With PET-OMAD-S (machine-learned potential), we obtain for ZrHfB<sub>4</sub> in P6/mmm, hexagonal an elastic constant C44 of 222.1 GPa, a Poisson's ratio (Hill average) of 0.146, a longitudinal speed of sound in a polycrystal of 7.543 km/s, a transverse speed of sound in a polycrystal of 4.857 km/s and an elastic Debye temperature of 738.9 K.
With PET-OMat-S (machine-learned potential), we obtain for Fe<sub>12</sub>Pt<sub>3</sub>Co in P4/mmm, tetragonal an elastic constant C44 of 107.7 GPa, a Poisson's ratio (Hill average) of 0.348, a longitudinal speed of sound in a polycrystal of 4.737 km/s, a transverse speed of sound in a polycrystal of 2.285 km/s and an elastic Debye temperature of 327.6 K.
With PET-OMat-S (machine-learned potential), we obtain for RhPdYGe<sub>2</sub> in I-4m2, tetragonal an elastic constant C44 of 50.78 GPa, a Poisson's ratio (Hill average) of 0.339, a longitudinal speed of sound in a polycrystal of 4.663 km/s, a transverse speed of sound in a polycrystal of 2.303 km/s and an elastic Debye temperature of 293.4 K.
Calculations on Cu<sub>2</sub>Cd<sub>3</sub>Zr<sub>3</sub> in P-62m, hexagonal with PET-OMAD-S (machine-learned potential) (remark: doubtful: it relaxed to a cell whose proportions differ from the given one's by over 8%) yield an elastic constant C44 of 54.55 GPa, a Poisson's ratio (Hill average) of 0.338, a longitudinal speed of sound in a polycrystal of 4.168 km/s, a transverse speed of sound in a polycrystal of 2.062 km/s and an elastic Debye temperature of 260.0 K.
With optB86b-vdW, we obtain for ZnO an elastic constant C44 of 35.03 GPa, a Poisson's ratio (Hill average) of 0.370, a longitudinal speed of sound in a polycrystal of 5.848 km/s, a transverse speed of sound in a polycrystal of 2.656 km/s and an elastic Debye temperature of 388.4 K. Measurements on it find a C44 of 42.5 GPa (hexagonal (6mm), single crystal), a Poisson's ratio of 0.35, a longitudinal speed of sound of 6.4 km/s (300 K), a transverse speed of sound of 2.833 km/s (wurtzite, single crystal, 293 K, Hill average from single-crystal constants, ultrasonic pulse) and a Debye temperature of 416 K (wurtzite, calorimetric, low-temperature limit).
With HSE06, we obtain for NiMnTaTi in F-43m, cubic (remark: doubtful: a missing or small moment may come from starting with too little spin, or none) an elastic constant C44 of 83.42 GPa.
With SevenNet-l3i5 (machine-learned potential), we obtain for CdY2SiO6 in R-3 an elastic constant C44 of 36.14 GPa, a Poisson's ratio (Hill average) of 0.334, a longitudinal speed of sound in a polycrystal of 5.839 km/s, a transverse speed of sound in a polycrystal of 2.913 km/s and an elastic Debye temperature of 423.1 K.
Calculations on Cu<sub>3</sub>AgPd<sub>2</sub> in P4/mmm, tetragonal with PET-OMAD-S (machine-learned potential) yield an elastic constant C44 of 97.53 GPa and a Poisson's ratio (Hill average) of 0.390.
Calculations on FeCoNi5 in R3m with EAM (force field) yield an elastic constant C44 of 62.28 GPa, a Poisson's ratio (Hill average) of 0.312, a longitudinal speed of sound in a polycrystal of 5.491 km/s, a transverse speed of sound in a polycrystal of 2.870 km/s and an elastic Debye temperature of 429.5 K.
With MACE-MPA-0 (machine-learned potential), we obtain for Al<sub>5</sub>Rh<sub>4</sub>Ta in P4/mmm, tetragonal an elastic constant C44 of 119.5 GPa, a Poisson's ratio (Hill average) of 0.293, a longitudinal speed of sound in a polycrystal of 6.194 km/s, a transverse speed of sound in a polycrystal of 3.349 km/s and an elastic Debye temperature of 460.3 K.
Calculations on InCd<sub>2</sub>SbO<sub>6</sub> in R3, rhombohedral with PET-OMat-S (machine-learned potential) yield an elastic constant C44 of 57.11 GPa, a Poisson's ratio (Hill average) of 0.307, a longitudinal speed of sound in a polycrystal of 5.573 km/s, a transverse speed of sound in a polycrystal of 2.938 km/s and an elastic Debye temperature of 414.9 K.
Calculations on Cu<sub>2</sub>Cs<sub>3</sub>I in P4/mmm, tetragonal with PBEsol yield an elastic constant C44 of 2.73 GPa, a Poisson's ratio (Hill average) of 0.273, a longitudinal speed of sound in a polycrystal of 2.018 km/s, a transverse speed of sound in a polycrystal of 1.127 km/s and an elastic Debye temperature of 109.0 K.
With SevenNet-l3i5 (machine-learned potential), we obtain for CaSrGe in P4/nmm, tetragonal an elastic constant C44 of 9.05 GPa, a Poisson's ratio (Hill average) of 0.327, a longitudinal speed of sound in a polycrystal of 3.712 km/s, a transverse speed of sound in a polycrystal of 1.881 km/s and an elastic Debye temperature of 197.2 K.
With MACE-MPA-0 (machine-learned potential), we obtain for AlIn<sub>5</sub>Sb<sub>3</sub>As<sub>3</sub> in P3m1, trigonal (in the Ga<sub>5</sub>AlSb<sub>3</sub>As<sub>3</sub> lattice) an elastic constant C44 of 12.50 GPa, a Poisson's ratio (Hill average) of 0.428, a longitudinal speed of sound in a polycrystal of 4.370 km/s, a transverse speed of sound in a polycrystal of 1.552 km/s and an elastic Debye temperature of 175.5 K.
Calculations on SrCa3S4 in P4/mmm with PET-OMat-S (machine-learned potential) yield an elastic constant C44 of 31.11 GPa, a Poisson's ratio (Hill average) of 0.225, a longitudinal speed of sound in a polycrystal of 6.051 km/s, a transverse speed of sound in a polycrystal of 3.605 km/s and an elastic Debye temperature of 408.6 K.
With PET-OMat-S (machine-learned potential), we obtain for AgZrHf in I4mm, tetragonal an elastic constant C44 of 61.13 GPa, a Poisson's ratio (Hill average) of 0.311, a longitudinal speed of sound in a polycrystal of 4.005 km/s, a transverse speed of sound in a polycrystal of 2.098 km/s and an elastic Debye temperature of 252.7 K.